DFT results

## Al6Mn6Dy [Immm, No. 71]
GGA-PBE results
volume of the unit cell: 378.3 Å³
number of formula units Z: 2

## α-dysprosium(III) sulfide
r²SCAN results
unit-cell volume (Z = 4): 429.6 Å³

## ThNa2Br6 [P-31m, No. 162]
vdW-DF2 results
unit cell volume: 316.7 Å³
number of formula units Z: 1
volume per atom: 35.19 Å³

## TiHfP [P4/nmm, No. 129]
GAM results
conventional cell volume (Z = 2): 91.22 Å³
volume per atom: 15.20 Å³

## TiSiGe [P2/c, No. 13]
GGA-PBEsol results
volume of the conventional unit cell: 175.6 Å³
number of atoms in the cell: 12
volume per atom: 14.63 Å³

## CuNi6Mo [P4/mmm, No. 123]
r²SCAN results
cell volume V: 88.80 Å³
number of atoms in the cell: 8

## Cu7S5SeTe [R3m, No. 160]
GGA-PBEsol results
unit-cell volume (hexagonal axes, Z = 3): 761.6 Å³

## Na2O [Fm-3m]
PET-MAD-S 1.6+D3(BJ) (machine-learned potential) results
unit cell volume (Z = 4): 160.9 Å³
volume per atom: 13.41 Å³

## InMg2NaS4 [I-42m, No. 121]
r²SCAN results
unit cell volume (16 atoms): 393.0 Å³

## Sb2Se3 (antimony triselenide) [P21/m, No. 11]
GGA-PBE results
volume of the conventional unit cell (10 atoms): 305.3 Å³

## Nb3HfO8 [C2/m, No. 12]
GGA-PBE results
cell volume: 292.9 Å³
number of formula units Z: 2

## BaSrTi2O6 (BST50) [Pm, No. 6]
rigid-ion Morse (force field) results
remark: doubtful
conventional cell volume (10 atoms): 124.5 Å³
volume per atom: 12.45 Å³